First-principles data

r²SCAN gives Sc₃TaN₄ (Cmmm, no. 65) a minimum coincidence cell area A_min on AlN(0001) for misfit up to 2% of 17 Å² and a strain ε at the optimal simple lattice match with AlN(0001) of 1.3 %.